DFT results

We ran r2SCAN meta-GGA on YMnAl intermetallic [Imma] and found that its volume of the unit cell (12 atoms) is 241.9 Å³.